DFT-PBE predicts that CuSe2 in Pnnm has a density of states within about 0.2 eV of the Fermi level of 0.476 states/eV per atom.

DFT-r2SCAN gives LiTaS3 in No. 63 a net magnetic moment of 0.00 μB per atom.

DFT-r2SCAN predicts that Mg2ReO4 in Imm2 has a largest atomic moment of 0.83 μB, a magnetisation of 0.00 T and a lead of parallel spins over the best other order of -99 meV per magnetic atom.

r2SCAN+U gives LiCo2MnO4 in No. 2 a net magnetic moment of 1.25 μB per atom.

DFT-r2SCAN gives PbBrF in No. 129 a shear modulus of 17 GPa and a Young's modulus of 45 GPa.

DFT-PBE gives Co3MnO6 in R3 a largest atomic moment of 2.11 μB, a magnetisation of 0.26 T, a size of the spin polarisation at Fermi level of 99 % and a lead of parallel spins over the best other order of 127.9 meV per magnetic atom.

PET-OMAD-S (machine-learned potential) gives MgZn3S4 in No. 215 a bulk modulus of 70 GPa.

DFT-HSE06 predicts that CaGaSiH in No. 156 (biaxially strained by +1.5% in the (0001) plane) has a calculated smallest direct gap of 1.643 eV.